{"formula": "intermetallic ScNiPt₄Ga₂", "sg": "#123", "xc": "DFT (r2SCAN)", "states at the Fermi level [per eV per atom]": 0.36}
{"formula": "gallium aluminum arsenide Ga₂Al₇As₉", "sg": "#157", "xc": "r2SCAN+rVV10", "density [g/cm³]": 4.08, "energy above competing phases [meV/atom]": 2, "cohesive energy [eV/atom]": 3.89}
{"formula": "lead magnesium tin sulfide Pb₂MgSnS₄", "sg": "#166", "xc": "hybrid DFT (HSE06)", "calculated smallest direct gap [eV]": 0.801}
{"formula": "K3ErSi3O8(OH)2", "sg": "Pnma", "xc": "DFT (r2SCAN)", "mean Bader charge (K) [e]": 0.87, "mean Bader charge (Er) [e]": 2.28, "mean Bader charge (H) [e]": 0.63, "mean Bader charge (Si) [e]": 3.31, "mean Bader charge (O) [e]": -1.61}